Calculated properties

formula  space group  case  method  remark  result
tetragonal TaPd2  I4/mmm  -  DFT (r2SCAN)  -  density of electronic states g(E) within roughly 0.2 eV on either side of the Fermi level 0.442 states/eV per atom; average electron speed at the Fermi level 4.527 10⁵ m/s
hexagonal HfRhAs  P-62m  -  MS1  -  density of electronic states g(E) within roughly 0.2 eV on either side of the Fermi level 0.380 states/eV per atom
tetragonal Lu4FeCd3  P4/mmm  -  hybrid DFT (HSE06)  -  density of electronic states g(E) within roughly 0.2 eV on either side of the Fermi level 0.458 states/eV per atom
Y2PdAg  P4/mmm  -2% biaxial strain in the (110) plane  optPBE-vdW  doubtful  density of electronic states g(E) within roughly 0.2 eV on either side of the Fermi level 0.803 states/eV per atom; average electron speed at the Fermi level 4.572 10⁵ m/s
VIrPd  P63/mmc  on the lattice of VIrCo  DFT (PBEsol)  -  density of electronic states g(E) within roughly 0.2 eV on either side of the Fermi level 0.928 states/eV per atom
cubic ScPt7  Fm-3m  -  DFT (PBEsol)  -  density of electronic states g(E) within roughly 0.2 eV on either side of the Fermi level 1.048 states/eV per atom; G_VRH 80.82 GPa; aggregate Young's modulus Y (VRH) 219.3 GPa; elastic constant C11 335.1 GPa; elastic constant C12 216.2 GPa; elastic constant C44 99.27 GPa
tetragonal HfZr2Cu  P4/mmm  -  hybrid DFT (HSE06)  -  density of electronic states g(E) within roughly 0.2 eV on either side of the Fermi level 0.578 states/eV per atom; average electron speed at the Fermi level 3.186 10⁵ m/s
tetragonal Re4Fe2PtPd3  P4mm  on the lattice of Re4Fe2PtNi3  vdW-DF-cx  -  density of electronic states g(E) within roughly 0.2 eV on either side of the Fermi level 0.975 states/eV per atom; degree of spin polarisation around E_F 6.39 %; maximum local spin moment 1.404 μ_B